Calculated properties

| Compound | Space group | Functional | Result |
|---|---|---|---|
| AlZrC₂ | R3̄m | PBE | unit cell volume (hexagonal axes) 138.7 Å³; number of formula units Z 3 |
| Sn₂HfS₂Se₄ | P3m1 | PET-OMAD-S+D3(BJ) (machine-learned potential) | unit cell volume 203.8 Å³; number of atoms in the cell 9; volume per atom 22.64 Å³ |
| Pb₂MgSnS₄ | Pmm2 | PBEsol | unit cell volume 185.9 Å³; number of formula units Z 1; volume per atom 23.24 Å³ |
| HfNi₄Zn₂Ge | P4/mmm | r2SCAN | unit cell volume 102.1 Å³; number of formula units Z 1 |
| C | Fd-3m | PET-OMat-S (machine-learned potential) | unit cell volume 45.65 Å³; number of atoms in the cell 8; volume per atom 5.707 Å³ |
| Mg₂Ni | I4/mcm | MACE-MPA-0 (machine-learned potential) | unit cell volume 208.2 Å³; number of atoms in the cell 12; volume per atom 17.35 Å³ |
| Ti₃NbGe₂ | I4mm | r2SCAN | unit cell volume (12 atoms) 196.0 Å³ |
| MoFe₂Pt₉ | P4/mmm | r2SCAN | unit cell volume (Z = 1) 178.6 Å³ |